Calculated properties

In$_{0.125}$Ga$_{0.875}$As$_{0.125}$P$_{0.875}$/Ga$_{0.125}$Al$_{0.875}$As (substrate: GaAs(001)) by HSE06 with spin–orbit coupling → CBM of the second layer relative to the first layer -0.021 eV, VBM of the first layer relative to the second layer 0.215 eV, computed bandgap of the first layer 1.771 eV, computed bandgap of the second layer 1.965 eV
SC16 GaAs by r²SCAN → modulus of rigidity 51.6 GPa, elastic modulus (E) 124 GPa, Poisson's ratio σ 0.20, ρ$_{calc}$ 5.70 g/cm^3, B 68.2 GPa, universal anisotropy 0.00 [experiment: GaAs (F-43m): shear modulus = 48.7 GPa, Poisson's ratio = 0.24, bulk modulus = 74.7 GPa; GaAs (cubic, F-43m): density = 5.32 g/cm³ (298 K); GaAs (zincblende, F-43m): Young's modulus = 120 GPa]
film of Bi$_{4}$Ge$_{3}$O$_{12}$(100) on Cu$_{2}$WS$_{4}$(001) by r2SCAN+rVV10 → interfacial work of separation 0.26 J m⁻², shortest nearest-neighbor distance across the interface 1.94 angstrom
ordered ScGa$_{4.5}$Al$_{0.5}$ (#123) by r²SCAN → ε$_{2}$^inter(0.5 eV) 165, ε$_{2}$^inter(0.75 eV) 111, ε$_{2}$^inter(1 eV) 80, ε$_{2}$^inter(1.25 eV) 59, ε$_{2}$^inter(1.5 eV) 51, ε$_{2}$^inter(2 eV) 34
amorphous Hf61Si39 oxide by r2SCAN with HSE06's shift (remark: a learned potential made the glass) → computed Tauc bandgap E$_{g}$ 5.913 eV, index of refraction at 633 nm 1.873
Y$_{4}$PdAuPb$_{2}$ (#2), superlattice with 2/2 periodicity by PET-OMAD-S (machine-learned potential) → compression modulus 69 GPa
Nb$_{2}$Co$_{3}$Al (#123), (110) biaxial strain, ε$_{∥}$ = +4.5%, ε$_{⊥}$ = 0 by OFR2 → density of states within about 0.2 eV of the Fermi energy 0.961 states/eV per atom
TiNiSi4 (C2/m), neutral Ti vacancy, 36-atom cell by PBEsol → density of states within about 0.4 eV of the Fermi energy 0.354 states/eV per atom
NaTl$_{2}$MoF$_{6}$ (#225) by r2SCAN+U → absolute local spin moment on Mo including SOC 1.74 μB, net spin magnetic moment including spin–orbit interaction 3.00 μB per formula unit
Cu$_{2}$Au$_{2}$Bi (#127) by r²SCAN → mean net atomic charge of Cu from Bader analysis 0.25 e, mean net atomic charge of Au from Bader analysis -0.50 e, mean net atomic charge of Bi from Bader analysis 0.49 e
InP, diffusion of the As$_{P}$-V$_{P}$ complex, 1+ charge state by r²SCAN (remark: this method missed its lab check) → E$_{m}$ (3D) 2.43 eV
CoGeS (P21) by r²SCAN → single-crystal elastic constant C44 98.5 GPa, single-crystal elastic constant C55 89.4 GPa, single-crystal elastic constant C66 117 GPa, single-crystal elastic constant C15 12.2 GPa, single-crystal elastic constant C25 -13.7 GPa, single-crystal elastic constant C35 -31.0 GPa
WC-type NbN (#187), -3% [11$\bar{2}$0] uniaxial strain by AM05 → lowest optical-branch frequency at the BZ center (negative for an imaginary mode) 537.2 cm⁻¹
TaN(10$\bar{1}$1) (P$\bar{6}$2m) deposited on cubic BN(100), fit 2 by r2SCAN+rVV10 with HSE06 band edges (remark: this method failed a lab check: a barrier's change between two metals on one substrate) → n-type Schottky barrier height 2.94 eV, p-type Schottky barrier height 2.85 eV
ZnF2 (Pa-3) by r²SCAN → ratio of bulk modulus to shear modulus 2.70, longitudinal sound velocity 6.02 km/s, transverse sound velocity 3.00 km/s, average speed of sound 3.36 km/s, Θ$_{D}$ 457 K, minimum lattice thermal conductivity 1.4 W/(m·K) [experiment: ZnF2 (P42/mnm): Debye temperature = 280 K (effective value from Lamb-Mössbauer factor, 67Zn Mössbauer recoil-free fraction); ZnF2 (rutile, P42/mnm): longitudinal speed of sound = 5.643 km/s (296 K, isotropic Hill average from single-crystal elastic constants, ultrasonic pulse), transverse speed of sound = 2.818 km/s (298 K, Hill average of single-crystal constants, ultrasonic pulse)]
ZrNiCuIn (#216) by r²SCAN (remark: without LO-TO splitting) → ω$_{max}$(Γ) 199 cm⁻¹